Computed values

yttrium neptunium antimonide YNpSb2 (P4/mmm, tetragonal) by HSE06 (remark: doubtful: the cell isn't fully relaxed) => cell volume V 121.0 Å³, number of atoms in the cell 4
rubidium hexafluorotitanate (P-3m1, trigonal) by r2SCAN+U => cell volume V (Z = 1) 144.3 Å³, volume per atom 16.03 Å³
scandium titanium nitride ScTi2N3 (I4/mmm, tetragonal) by r²SCAN => cell volume V 120.6 Å³, number of formula units Z 2, volume per atom 10.05 Å³
C3H7SbO2 (P-1) by HSE06+D3 => cell volume V 319.7 Å³, number of formula units Z 2
aluminum boride Al2B (R-3m, rhombohedral) by r2SCAN+D3(BJ) => cell volume V (hexagonal axes, Z = 6) 222.4 Å³, volume per atom 12.35 Å³
SrAg2BiP (I4mm) by PBEsol => cell volume V (10 atoms) 233.3 Å³
TbPd5In4 (R-3m) by PBE => cell volume V (hexagonal axes, 30 atoms) 562.2 Å³
samarium copper oxide Sm3Cu2O6 (I4/mmm, tetragonal) by r²SCAN => cell volume V 283.8 Å³, number of atoms in the cell 22
zinc lead selenide ZnPb3Se4 (Pm-3m, cubic) by PBEsol => cell volume V (Z = 1) 210.0 Å³
intermetallic Ti4Fe3Co5 (P-6m2, hexagonal) by r²SCAN => cell volume V 153.1 Å³, number of formula units Z 1, volume per atom 12.76 Å³
CuAlSe2 (Pmc21) by r2SCAN+rVV10 => cell volume V 170.9 Å³, number of formula units Z 2, volume per atom 21.36 Å³
intermetallic Mg4SrEr (I-4m2, tetragonal) by r²SCAN => cell volume V (Z = 2) 341.3 Å³
ZrIr6Al (P4/mmm) by MACE-MPA-0 (machine-learned potential) => cell volume V (8 atoms) 121.3 Å³, volume per atom 15.16 Å³
BiI (P63/mmc) by PBE+D3(BJ) => cell volume V (4 atoms) 183.1 Å³, volume per atom 45.76 Å³
wurtzite zinc sulfide (P63mc, hexagonal) by LDA => cell volume V 74.85 Å³, number of formula units Z 2
Ti4AlGeC2 (P-6m2, hexagonal) by PBEsol => cell volume V 107.3 Å³, number of atoms in the cell 8, volume per atom 13.41 Å³